Computed values

crystal & theory & remark & result \\
\hline
cubic MgAu(110)/rhombohedral AlF3(01-12) junction & r2SCAN+rVV10 & this method failed a lab check: work of separation & work per unit area to separate the interface into two free surfaces 0.82 J/m2 \\
P42/mnm RuO2(110) on Fm-3m MgO(100) & r2SCAN+rVV10 & this method failed a lab check: work of separation & work per unit area to separate the interface into two free surfaces 0.747 J/m2 \\
Pt(001) coating on LaAlO3(10−10) (rhombohedral perovskite type) & r2SCAN+rVV10 & this method failed a lab check: a work of adhesion's change between two substrates & reversible work per unit area to separate the interface into two free surfaces 1.30 J/m2; work of adhesion W_ad (at most 2γ_metal) 1.30 J/m2; equilibrium wetting angle θ_eq 119 degrees \\
NaCl-type ThP(100)/orthorhombic LaYO3(100) junction & r2SCAN+rVV10 & this method failed a lab check: work of separation & work per unit area to separate the interface into two free surfaces 1.49 J/m2 \\
In(101) coating on Al-terminated V2AlC(0001) (211 MAX type) & r2SCAN+rVV10 & - & reversible work per unit area to separate the interface into two free surfaces 1.70 J/m2; work of adhesion W_ad (at most 2γ_metal) 1.03 J/m2; equilibrium wetting angle θ_eq 0 degrees; equilibrium interfacial distance d_0 2.54 Å \\
cubic TbHg(110)/hexagonal MoC(11-20) junction, lattice match 3 & r2SCAN+rVV10 & - & work per unit area to separate the interface into two free surfaces 3.57 J/m2; minimum atom–atom distance between film and substrate 2.33 Å; junction contact potential -0.633 eV \\
cubic Si(100)/orthorhombic SiS2(110) junction & r2SCAN+rVV10 & - & work per unit area to separate the interface into two free surfaces 0.294 J/m2; minimum atom–atom distance between film and substrate 2.19 Å; potential step due to the interface dipole -0.0156 eV \\
CuZn(110) coating on MgO(110) (rock salt type) & r2SCAN+rVV10 & this method failed a lab check: a work of adhesion's change between two substrates & reversible work per unit area to separate the interface into two free surfaces 1.80 J/m2; work of adhesion W_ad (at most 2γ_metal) 1.80 J/m2; equilibrium wetting angle θ_eq 83 degrees \\
D88 Ti5Si3(10-10)/tetragonal Ti3Ge(110) junction & r2SCAN+rVV10 & - & work per unit area to separate the interface into two free surfaces 3.87 J/m2; minimum atom–atom distance between film and substrate 2.55 Å; junction contact potential 0.08 eV \\
cubic BaF2(111)/high-temperature BaSiO3(001) junction & r2SCAN+rVV10 & - & work per unit area to separate the interface into two free surfaces 0.476 J/m2; minimum atom–atom distance between film and substrate 2.60 Å; potential step due to the interface dipole 0.534 eV \\
cubic YNiBi(110)/cubic MgSe(100) junction & r2SCAN+rVV10 & - & work per unit area to separate the interface into two free surfaces 0.786 J/m2; minimum atom–atom distance between film and substrate 2.63 Å; potential step due to the interface dipole 0.324 eV \\
Pnma SrZrO3(001) on F-43m TiCoSb(110) & r2SCAN+rVV10 & - & work per unit area to separate the interface into two free surfaces 2.25 J/m2; minimum atom–atom distance between film and substrate 1.87 Å; potential step due to the interface dipole -1.34 eV \\
P-4m2 InGaAs2(001) [zincblende (100)] on Fm-3m MgO(100) & r2SCAN+rVV10 & - & work per unit area to separate the interface into two free surfaces 0.684 J/m2; minimum atom–atom distance between film and substrate 2.02 Å; potential step due to the interface dipole 1.72 eV \\
trigonal Sb2Te(0001)/tetragonal La2O2Te(102) junction & r2SCAN+rVV10 & this method failed a lab check: work of separation & work per unit area to separate the interface into two free surfaces 0.42 J/m2 \\
α-Al(110)/cubic LaRu2(110) junction, lattice match 4 & r2SCAN+rVV10 & - & work per unit area to separate the interface into two free surfaces 4.05 J/m2; minimum atom–atom distance between film and substrate 2.39 Å; junction contact potential 0.597 eV \\
orthorhombic PtSi(011)/tetragonal Bi2O2Te(112) junction & r2SCAN+rVV10 & this method failed a lab check: work of separation & work per unit area to separate the interface into two free surfaces 1.64 J/m2 \\
hexagonal Sr(0001)/hexagonal La(0001) junction & r2SCAN+rVV10 & - & work per unit area to separate the interface into two free surfaces 1.12 J/m2; minimum atom–atom distance between film and substrate 3.67 Å; junction contact potential -0.524 eV \\
body-centered cubic Na(110)/rutile-type IrO2(100) junction, lattice match 2 & r2SCAN+rVV10 & - & work per unit area to separate the interface into two free surfaces 2.78 J/m2; minimum atom–atom distance between film and substrate 2.21 Å; junction contact potential -3.27 eV \\
cubic CoSi(110)/cubic Cs2PbCl6(110) junction & r2SCAN+rVV10 & this method failed a lab check: work of separation & work per unit area to separate the interface into two free surfaces 0.86 J/m2 \\
P63/mmc Ru(10-11) on Fm-3m Ag(111) & r2SCAN+rVV10 & - & work per unit area to separate the interface into two free surfaces 3.13 J/m2; minimum atom–atom distance between film and substrate 2.69 Å; junction contact potential 0.605 eV \\
orthorhombic P2O5(100)/rhombohedral BaTiO3(11-20) junction & r2SCAN+rVV10 & - & work per unit area to separate the interface into two free surfaces 1.30 J/m2; minimum atom–atom distance between film and substrate 1.50 Å; potential step due to the interface dipole 1.71 eV \\
cubic Mg3NF3(100)/tetragonal InGaP2(100) [zincblende (110)] junction & r2SCAN+rVV10 & - & work per unit area to separate the interface into two free surfaces 0.50 J/m2; minimum atom–atom distance between film and substrate 2.35 Å; potential step due to the interface dipole -0.86 eV \\
cubic NaF(100)/monoclinic LuNbO4(110) junction, lattice match 3 & r2SCAN+rVV10 & - & work per unit area to separate the interface into two free surfaces 0.827 J/m2; minimum atom–atom distance between film and substrate 2.15 Å; potential step due to the interface dipole -0.546 eV \\
hexagonal NbB2(11-20)/orthorhombic Ag2BaSnS4(010) junction & r2SCAN+rVV10 & this method failed a lab check: work of separation & work per unit area to separate the interface into two free surfaces 1.65 J/m2 \\
Fd-3m HfW2(110) on Pm-3n Nb3Au(100), fit 3 & r2SCAN+rVV10 & - & work per unit area to separate the interface into two free surfaces 4.96 J/m2; minimum atom–atom distance between film and substrate 2.58 Å; junction contact potential -0.377 eV \\
Tl(0001) coating on TiSi2(111) (C54 structure) & r2SCAN+rVV10 & - & reversible work per unit area to separate the interface into two free surfaces 1.03 J/m2; work of adhesion W_ad (at most 2γ_metal) 0.94 J/m2; equilibrium wetting angle θ_eq 0 degrees; equilibrium interfacial distance d_0 2.25 Å \\
monoclinic Ir4Si5(100)/hexagonal MoTe2(0001) junction & r2SCAN+rVV10 & this method failed a lab check: work of separation & work per unit area to separate the interface into two free surfaces 0.88 J/m2 \\
Pm-3m YbHg(100) on Ibam SiSe2(010) & r2SCAN+rVV10 & this method failed a lab check: work of separation & work per unit area to separate the interface into two free surfaces 1.94 J/m2 \\
tetragonal ZrSiS(001)/hexagonal NbN(10-10) junction & r2SCAN+rVV10 & - & work per unit area to separate the interface into two free surfaces 0.44 J/m2; minimum atom–atom distance between film and substrate 3.10 Å; junction contact potential -0.79 eV \\
R-3m HgIn(11-20) on Fm-3m SrS(100) & r2SCAN+rVV10 & this method failed a lab check: work of separation & work per unit area to separate the interface into two free surfaces 0.589 J/m2 \\
rhombohedral ZnPdF6(0001)/rhombohedral AlF3(0001) junction & r2SCAN+rVV10 & - & work per unit area to separate the interface into two free surfaces 1.97 J/m2; minimum atom–atom distance between film and substrate 1.84 Å; potential step due to the interface dipole -1.33 eV \\
Cu3Au(111) on B-ended HfB2(0001) (aluminium diboride structure) & r2SCAN+rVV10 & - & reversible work per unit area to separate the interface into two free surfaces 3.72 J/m2; work of adhesion W_ad (at most 2γ_metal) 3.26 J/m2; equilibrium wetting angle θ_eq 0 degrees; equilibrium interfacial distance d_0 1.85 Å \\